Calculated properties

With DFT-r2SCAN, we obtain for a Mo-for-Hf substitution (next to 6 N) in Hf$_2$Nb$_2$CN$_3$ in P4/mmm (site fraction 1/8) an average DOS within approximately ±0.4 eV of the Fermi level of 0.339 states/eV per atom. With rVV10, we obtain for ordered Hf$_{0.2}$Ti$_{0.8}$Se$_2$ in P$\bar{3}$m1 (same cell size and shape as HfZr$_4$Se$_{10}$) an average DOS within approximately ±0.4 eV of the Fermi level of 0.565 states/eV per atom. Calculations on a neutral Ga vacancy (11-fold site) in YZnGa5 in P4/mmm (28-atom cell) with r²SCAN+D3(BJ) yield an average DOS within approximately ±0.4 eV of the Fermi level of 0.328 states/eV per atom. Calculations on Ag substituting for Au in AuAl in Pnma (6.25% Ag) with DFT-PBEsol (remark: doubtful: the cells may differ in a second way, such as a distortion that only some of them made, so their differences needn't come from the stated change) yield an average DOS within approximately ±0.4 eV of the Fermi level of 0.237 states/eV per atom. With DFT-PBEsol, we obtain for Ba2PdAu6Si in R-3m an average DOS within approximately ±0.4 eV of the Fermi level of 0.395 states/eV per atom. With DFT-r2SCAN, we obtain for a neutral Si monovacancy (site 1 of 2) in ruthenium nickel silicide (RuNi$_3$Si$_8$) in Fmmm (24-atom supercell) an average DOS within approximately ±0.4 eV of the Fermi level of 0.284 states/eV per atom. Calculations on HfNb$_3$Si$_2$C$_6$ in P3m1 (same cell size and shape as HfTi$_3$Si$_2$C$_6$) with DFT-HSE06 yield an average DOS within approximately ±0.4 eV of the Fermi level of 0.268 states/eV per atom. Calculations on zirconium silicide (ZrSi) in Cmcm with optB88-vdW yield an average DOS within approximately ±0.4 eV of the Fermi level of 0.456 states/eV per atom. With MS0, we obtain for a neutral Ba monovacancy in BaPd$_2$Al intermetallic in R$\bar{3}$m (52-atom supercell) an average DOS within approximately ±0.4 eV of the Fermi level of 0.446 states/eV per atom. Calculations on a Ca-for-La substitution in La$_3$Pt$_2$In$_3$ intermetallic in P$\bar{6}$2m (site fraction 1/9) with DFT-HSE06 yield an average DOS within approximately ±0.4 eV of the Fermi level of 0.512 states/eV per atom. Calculations on a neutral Pd monovacancy in PdAl$_3$ intermetallic in Pnma (32-atom supercell) with DFT-r2SCAN yield an average DOS within approximately ±0.4 eV of the Fermi level of 0.285 states/eV per atom. Calculations on Gd$_4$BiSbO$_4$ in Pmmn (superlattice period 2 + 2) with DFT-r2SCAN yield an average DOS within approximately ±0.4 eV of the Fermi level of 0.126 states/eV per atom, a degree of spin polarisation around E$_F$ of -3.31 %, an isotropic shear modulus μ (Hill approximation) of 35.01 GPa, an isotropic Young's modulus in the Voigt–Reuss–Hill (VRH) scheme of 90.78 GPa, a largest atomic spin magnetic moment of 6.911 Bohr magnetons and a VRH Poisson's ratio of 0.297.